Computed values

We ran HSE06 on WZrS2Se2 (#156) (+0.8% biaxial strain parallel to (0001)) and found that its electronic density of states near the Fermi level (within about 0.2 eV) is 0.207 states/eV per atom. When RbS2IO8 (#12) is calculated with r²SCAN (remark: has imaginary modes), the most negative phonon frequency is -26 cm^-1, the maximum phonon wavenumber is 1353 cm^-1 and the highest zone-center longitudinal optical phonon frequency is 1353 cm^-1.